ordered CuAlSe₀.₅S₁.₅ (C2) by r²SCAN -> root-mean-square displacement of selenium atoms along a at 298 K 0.094 Å, root-mean-square displacement of selenium atoms along b at 298 K 0.086 Å, 298 K rms displacement ⟨u_c²⟩^(1/2) of selenium atoms 0.090 Å, root-mean-square displacement of sulfur atoms along a at 298 K 0.088 Å, root-mean-square displacement of sulfur atoms along b at 298 K 0.089 Å, 298 K rms displacement ⟨u_c²⟩^(1/2) of sulfur atoms 0.089 Å
Sr₃La(CN₂)₂F₅ (Cm) by r²SCAN -> phonon free energy at 50 K 71 meV atom⁻¹, phonon free energy at 100 K 68 meV atom⁻¹, phonon free energy at 200 K 56 meV atom⁻¹, phonon free energy at 298 K 35 meV atom⁻¹, phonon free energy at 600 K -65 meV atom⁻¹, phonon free energy at 1000 K -253 meV atom⁻¹
RuO₂(101) (rutile type) with a Cu(111) overlayer by r2SCAN+rVV10 -> interfacial cleavage energy 1.99 J/m2, min(W_sep, 2γ_metal) 1.99 J/m2, equilibrium wetting angle θ_eq 86 degrees, interfacial distance 1.62 Å
Ba₂ZrMoO₆ (I4/mmm) by r2SCAN+U -> one-dimensional r.m.s. amplitude of vibration of barium atoms at 0 K 0.036 Å, one-dimensional r.m.s. amplitude of vibration of zirconium atoms at 0 K 0.031 Å, one-dimensional r.m.s. amplitude of vibration of molybdenum atoms at 0 K 0.030 Å, one-dimensional r.m.s. amplitude of vibration of oxygen atoms at 0 K 0.060 Å
CdRuNi₂C (P4/mmm) by r²SCAN -> bulk elastic modulus 218 GPa
Ni₂PdZn₃ (P4/mmm) by r²SCAN -> plasma frequency ω_p 6.38 eV, root-mean-square Fermi velocity 7.92 ×10⁵ m/s, ρ_0λ product 10.5 ×10⁻¹⁶ Ω m², smallest principal plasma frequency 5.71 eV, largest intraband plasma frequency 7.55 eV, ρλ product along the best axis 7.99 ×10⁻¹⁶ Ω m²
ordered Sn₀.₂₅Ge₀.₁₂₅Si₀.₆₂₅ (Pm) by HLE17 (remark: doubtful: the gap is so narrow that the bands may be crossed or inverted) -> computed direct gap E_g,dir 0.086 eV
Y8CP3Se3 (R-3m) by r²SCAN -> minimum Y–C interatomic distance 2.57 Å, minimum Y–P interatomic distance 2.75 Å, minimum Y–Se interatomic distance 2.90 Å
Sr₂YFeO₆ (Fm-3m) by vdW-DF2 (remark: not the ground state; doubtful: the gap is so narrow that the bands may be crossed or inverted) -> computed band gap 0.1 eV
Ba₂Ag₂NiO₂Se₂ (103) (I4/mmm), half a layer of OSe₂ termination above BaAg, from the bulk band edges by HSE -> surface electron affinity χ 3.5 eV
Mo2IrSi3 (P4/mmm), +3% biaxial strain in the (110) plane, other dimensions held by PET-OMat-S (machine-learned potential) -> lowest optical-branch frequency at the BZ center (negative for an imaginary mode) -52.41 1/cm
scheelite-type yttrium orthovanadate (I4₁/a), +2.4% biaxial strain in the (100) plane by HSE06+BSE -> binding energy of the first direct exciton 1.053 eV, energy of the lowest optically active exciton 3.787 eV, refractive index at λ = 589 nm from the Bethe–Salpeter equation 2.247; vs measured: unstrained YVO4 (tetragonal, I41/amd): refractive index 2.1 (single crystal, average index)
Cu₂Ti₅O₁₁ (101) (P-1), on: cation by r²SCAN -> cation-site CO adsorption energy -1.33 eV, cation-site H₂O adsorption energy -0.99 eV, cation-site adsorption energy of CO relative to that of H₂O -0.33 eV
cobalt trifluoride (P4/mbm) by r2SCAN+U -> formation energy from the elements -2.1 eV atom⁻¹; vs measured: CoF3 (R-3c): formation enthalpy -185 kcal/mol, or -2.006 eV/atom (298 K)
Na₂MgBr₄ (Cmmm), wavelength: 589 by HSE06 with independent particles, at 589 nm -> HSE06 refractive index at 589 nm (for photon energies below the direct gap) 1.71, birefringence Δn at 589 nm from the HSE06 band structure (for a photon energy below the direct gap) 0.016
FeP₂O₆ (C2/c) by r2SCAN+U -> effective mass of holes at 22° to the bc-plane normal 7.1 m0